DFT results

formula; symmetry; method; result
Mg6ScY; P4/mmm, #123; r²SCAN; "energy above hull (E_hull) 5 meV per atom; cohesive energy Ec 2.36 eV per atom; electronic DOS g(EF) 0.49 per eV per atom; bare Sommerfeld coefficient 9.28 mJ/(mol K²); density ρ 2.47 g/cm3"
NiMg3Ca; Cmmm, #65; r²SCAN; "energy above hull (E_hull) 43 meV per atom; cohesive energy Ec 2.47 eV per atom; electronic DOS g(EF) 0.57 per eV per atom; bare Sommerfeld coefficient 6.75 mJ/(mol K²); density ρ 2.57 g/cm3"
SnAl2AgBa; I4mm, #107; r²SCAN; "energy above hull (E_hull) 6 meV per atom; cohesive energy Ec 3.45 eV per atom; electronic DOS g(EF) 0.29 per eV per atom; bare Sommerfeld coefficient 3.45 mJ/(mol K²); density ρ 5.55 g/cm3; energy of formation including the spin-orbit interaction -0.380 eV per atom"
SnPd2Ba2; Fdd2, #43; r²SCAN; "energy above hull (E_hull) 0.0 meV per atom; cohesive energy Ec 3.87 eV per atom; electronic DOS g(EF) 0.07 per eV per atom; bare Sommerfeld coefficient 0.80 mJ/(mol K²); density ρ 7.06 g/cm3; energy of formation including the spin-orbit interaction -0.759 eV per atom"
Ga2Au6Ag; Amm2, #38; r²SCAN; "energy above hull (E_hull) 85 meV per atom; cohesive energy Ec 3.28 eV per atom; electronic DOS g(EF) 0.28 per eV per atom; bare Sommerfeld coefficient 6.03 mJ/(mol K²); density ρ 15.09 g/cm3; energy of formation including the spin-orbit interaction -0.046 eV per atom"
Y3NS2; Immm, #71; r²SCAN; "energy above hull (E_hull) 67 meV per atom; cohesive energy Ec 5.94 eV per atom; electronic DOS g(EF) 0.33 per eV per atom; bare Sommerfeld coefficient 4.68 mJ/(mol K²); density ρ 5.04 g/cm3"
Pd8Fe2Ta; C2/m, #12; r²SCAN; "energy above hull (E_hull) 38 meV per atom; cohesive energy Ec 4.81 eV per atom; electronic DOS g(EF) 0.54 per eV per atom; bare Sommerfeld coefficient 13.9 mJ/(mol K²); density ρ 11.74 g/cm3; energy of formation including the spin-orbit interaction -0.256 eV per atom"
YbNaP2S6; P-1, #2; r²SCAN+rVV10; "energy above hull (E_hull) 50 meV per atom; cohesive energy Ec 3.83 eV per atom; electronic DOS g(EF) 0.52 per eV per atom; bare Sommerfeld coefficient 12.3 mJ/(mol K²); density ρ 3.24 g/cm3; energy of formation including the spin-orbit interaction -0.940 eV per atom"
LaFeCoB2; I-4m2; r²SCAN; "energy above hull (E_hull) 67 meV per atom; cohesive energy Ec 5.47 eV per atom; electronic DOS g(EF) 0.31 per eV per atom; bare Sommerfeld coefficient 3.65 mJ/(mol K²); density ρ 6.83 g/cm3"
AlPr3N; Pm-3m, #221; r²SCAN+rVV10; "energy above hull (E_hull) 0.0 meV per atom; electronic DOS g(EF) 0.36 per eV per atom; bare Sommerfeld coefficient 4.20 mJ/(mol K²); density ρ 6.06 g/cm3"
Al2Ir2NiZr3Mg; Amm2, #38; r²SCAN; "energy above hull (E_hull) 28 meV per atom; cohesive energy Ec 5.76 eV per atom; electronic DOS g(EF) 0.57 per eV per atom; bare Sommerfeld coefficient 11.97 mJ/(mol K²); density ρ 8.51 g/cm3; energy of formation including the spin-orbit interaction -0.772 eV per atom"
NiCo4Zr5; P4/mmm, #123; r²SCAN; "energy above hull (E_hull) 32 meV per atom; cohesive energy Ec 5.51 eV per atom; electronic DOS g(EF) 0.73 per eV per atom; bare Sommerfeld coefficient 17.2 mJ/(mol K²); density ρ 7.56 g/cm3"
Cu3Pd3B; Fd-3m, #227; r²SCAN; "energy above hull (E_hull) 0.0 meV per atom; cohesive energy Ec 4.50 eV per atom; electronic DOS g(EF) 0.25 per eV per atom; bare Sommerfeld coefficient 4.13 mJ/(mol K²); density ρ 10.02 g/cm3"
Mg7Ga5Sn; Imm2; r²SCAN; "energy above hull (E_hull) 144 meV per atom; cohesive energy Ec 2.31 eV per atom; electronic DOS g(EF) 0.40 per eV per atom; bare Sommerfeld coefficient 12.2 mJ/(mol K²); density ρ 3.96 g/cm3; energy of formation including the spin-orbit interaction -0.049 eV per atom"
Zr2URb2Se6; C2/m, #12; r²SCAN+rVV10; "energy above hull (E_hull) 18 meV per atom; cohesive energy Ec 4.86 eV per atom; electronic DOS g(EF) 0.36 per eV per atom; bare Sommerfeld coefficient 9.5 mJ/(mol K²); density ρ 5.33 g/cm3; energy of formation including the spin-orbit interaction -1.598 eV per atom"
PtTiZr2; P4/mmm, #123; r²SCAN; "energy above hull (E_hull) 83 meV per atom; cohesive energy Ec 6.00 eV per atom; electronic DOS g(EF) 0.78 per eV per atom; bare Sommerfeld coefficient 7.32 mJ/(mol K²); density ρ 9.12 g/cm3; energy of formation including the spin-orbit interaction -0.562 eV per atom"
CuPdBa2Sb2; P-6m2, #187; r²SCAN+rVV10; "energy above hull (E_hull) 0.0 meV per atom; cohesive energy Ec 4.04 eV per atom; electronic DOS g(EF) 0.24 per eV per atom; bare Sommerfeld coefficient 3.48 mJ/(mol K²); density ρ 6.51 g/cm3; energy of formation including the spin-orbit interaction -0.937 eV per atom"
AuWNb2; Cmmm, #65; r²SCAN; "energy above hull (E_hull) 54 meV per atom; cohesive energy Ec 6.15 eV per atom; electronic DOS g(EF) 0.59 per eV per atom; bare Sommerfeld coefficient 5.60 mJ/(mol K²); density ρ 13.75 g/cm3; energy of formation including the spin-orbit interaction -0.103 eV per atom"
CoMn7; Im-3m, #229; r²SCAN; "energy above hull (E_hull) 66 meV per atom; cohesive energy Ec 3.44 eV per atom; electronic DOS g(EF) 0.85 per eV per atom; bare Sommerfeld coefficient 16.00 mJ/(mol K²); density ρ 6.61 g/cm3"
Dy3Ni6Si2; Im-3m; r²SCAN; "energy above hull (E_hull) 0.0 meV per atom; electronic DOS g(EF) 0.26 per eV per atom; bare Sommerfeld coefficient 6.7 mJ/(mol K²); density ρ 9.04 g/cm3"
PdMg8; I4/mmm, #139; r²SCAN; "energy above hull (E_hull) 47 meV per atom; cohesive energy Ec 2.12 eV per atom; electronic DOS g(EF) 0.30 per eV per atom; bare Sommerfeld coefficient 6.30 mJ/(mol K²); density ρ 2.70 g/cm3"
InZnNi2; Fm-3m, #225; r²SCAN; "energy above hull (E_hull) 82 meV per atom; cohesive energy Ec 3.45 eV per atom; electronic DOS g(EF) 0.51 per eV per atom; bare Sommerfeld coefficient 4.80 mJ/(mol K²); density ρ 9.24 g/cm3"
Cs5Au3H; I4/mcm; r²SCAN; "energy above hull (E_hull) 28 meV per atom; cohesive energy Ec 2.06 eV per atom; electronic DOS g(EF) 0.43 per eV per atom; bare Sommerfeld coefficient 9.09 mJ/(mol K²); density ρ 5.56 g/cm3; energy of formation including the spin-orbit interaction -0.253 eV per atom"
potassium auride (KAu); Pm-3m, #221; r²SCAN; "energy above hull (E_hull) 32 meV per atom; cohesive energy Ec 2.44 eV per atom; electronic DOS g(EF) 0.018 per eV per atom; bare Sommerfeld coefficient 0.08 mJ/(mol K²); density ρ 6.48 g/cm3; energy of formation including the spin-orbit interaction -0.244 eV per atom"